{"compound": "Ag2SnSb", "space_group": "#12", "method": "DFT (r2SCAN)", "ε2^inter(3 eV)": 14, "ε2^inter(5 eV)": 4.3}
{"compound": "Mn5Cr4O12", "space_group": "P-1", "method": "r²SCAN+U", "stiffness coefficient c24 [GPa]": -0.1, "stiffness coefficient c25 [GPa]": 6.4, "stiffness coefficient c26 [GPa]": 2.7, "stiffness coefficient c34 [GPa]": 1.5, "stiffness coefficient c35 [GPa]": -0.8, "stiffness coefficient c36 [GPa]": -1.1}
{"compound": "VPd2Au5", "space_group": "#55", "method": "DFT (r2SCAN)", "DOS at EF [per eV per atom]": 0.33}
{"compound": "Sn3O4", "space_group": "P42/mbc", "method": "r²SCAN shifted to the HSE06 gap", "no(589 nm)": 2.38, "nc(589 nm)": 2.42}